{"compound": "Mg6CdZnO8", "space_group": "P4/mmm", "method": "DFT (r2SCAN)", "net magnetic moment [μB per formula unit]": 0.00}
{"compound": "W5O12", "space_group": "P213", "method": "r2SCAN+U", "net magnetic moment [μB per formula unit]": 0.00}
{"compound": "CoTeSeCl", "space_group": "C2/m", "method": "r2SCAN+rVV10", "net magnetic moment [μB per formula unit]": 0.00}
{"compound": "LiBa2InTe3", "space_group": "P63mc", "method": "r2SCAN+rVV10", "net magnetic moment [μB per formula unit]": 0.00}
{"compound": "CsLiMnTe2", "space_group": "I-4m2", "method": "PBEsol+U", "remark": "not the ground state", "net magnetic moment [μB per formula unit]": 5.0}
{"compound": "Na4InNp3N8", "space_group": "C2/m", "method": "DFT (r2SCAN)", "net magnetic moment [μB per formula unit]": 2.00}
{"compound": "LiPbTb3Te3", "space_group": "Pm-3m", "method": "DFT (r2SCAN)", "remark": "4f moments left out", "net magnetic moment [μB per formula unit]": 0.00}
{"compound": "Mn2CoZn", "space_group": "F-43m", "method": "r2SCAN+rVV10", "remark": "not the ground state", "net magnetic moment [μB per formula unit]": 8.31}
{"compound": "Pt4NiHg", "space_group": "P4/mmm", "method": "hybrid DFT (HSE06)", "remark": "doubtful; another spin order may be lower", "net magnetic moment [μB per formula unit]": 1.89}
{"compound": "SbClF8", "space_group": "P-1", "method": "r2SCAN+rVV10", "net magnetic moment [μB per formula unit]": 0.00}
{"compound": "perovskite rubidium manganese fluoride", "method": "optB86b-vdW", "net magnetic moment [μB per formula unit]": 0.00}
{"compound": "Hg2CdTe2S", "space_group": "Cmc21", "method": "r2SCAN+rVV10", "net magnetic moment [μB per formula unit]": 0.00}